First-principles data

- AsTeAt in P3m1: r2SCAN+rVV10 unit cell volume 98.88 Å³, number of formula units Z 1
- Fe2Rh in Pmma: r²SCAN unit cell volume 154.3 Å³, number of formula units Z 4
- Cd2SnSe2S2 in Fmm2: GGA-PBEsol unit cell volume (28 atoms) 760.5 Å³
- cubic perovskite KMgF3 in Pm-3m: GGA-PBEsol unit cell volume 63.15 Å³, number of formula units Z 1
- PbSnGe2S4 in Pm: rev-vdW-DF2 unit cell volume (8 atoms) 187.4 Å³, volume per atom 23.43 Å³
- rock-salt LaN in Fm-3m: GGA-PBE unit cell volume 149.8 Å³, number of atoms in the cell 8
- BaAg3Sb2 in P-3m1: r2SCAN+rVV10 unit cell volume (Z = 1) 153.4 Å³
- HfCuZn in P-6m2: GGA-PBEsol unit cell volume (Z = 1) 45.83 Å³
- Zr3Si3N8 in Imm2: GGA-PBE unit cell volume (28 atoms) 333.8 Å³
- InBiV2O8 in I-4m2: GGA-PBEsol unit cell volume (24 atoms) 316.7 Å³
- SnGe2N4 in P21/m: LDA unit cell volume 184.5 Å³, number of atoms in the cell 14, volume per atom 13.18 Å³
- CuAg2Au5 in I4/mmm: r²SCAN unit cell volume (Z = 2) 268.0 Å³
- LiPb2LaTi4O12 in I4/mmm: SevenNet-l3i5 (machine-learned potential) unit cell volume 486.4 Å³, number of atoms in the cell 40, volume per atom 12.16 Å³
- BeZn2SeTe2 in P3m1: r²SCAN unit cell volume (6 atoms) 147.6 Å³, volume per atom 24.60 Å³
- Pt2Si3 in P63/mmc: PET-OMat-S (machine-learned potential) unit cell volume 163.0 Å³, number of formula units Z 2
- Li4SiGeS6 in Cm: GGA-PBEsol unit cell volume (24 atoms) 470.7 Å³, volume per atom 19.61 Å³